DFT results

| Crystal | Space group | Functional | Average DOS within approximately ±0.4 eV of the Fermi level [states/eV per atom] |
|---|---|---|---|
| Ti5Mo2C7 | R-3m | r2SCAN | 0.265 |